DFT results

According to HISS, BePPbSb [Cc] has a volume of the conventional unit cell (Z = 4) of 386.6 Å³.